| Formula | Symmetry | Method | Sommerfeld coefficient [mJ/(mol K²)] |
|---|---|---|---|
| Sc5S4Cl2 | P-3m1 | PBEsol with the coupling to phonons | 23.87 |